First-principles data

Formula  Symmetry  Functional  Remark  Total spin moment [μB per formula unit]
CoPt2Ni  C2/m, No. 12  HSE  another spin order may be lower  4.38
antiperovskite MgCo3C  -  SCAN  other calculations of this phase find no net moment  3.69
Ba2FeCrO5  P-6m2  r²SCAN+U  -  0.00
Hf2Rh3Sn3  P63/mcm, No. 193  r²SCAN  the magnetic order is undecided  0.21
Mg2VO4  I41/amd, No. 141  r²SCAN+U  -  1.00
LiFeScS3  P6322, No. 182  r²SCAN  -  0.00
BaVSe4  Pna21, No. 33  r²SCAN  the magnetic order is undecided  0.00
MoI2  Cmce, No. 64  revTPSS  it relaxed far from the starting structure  0.00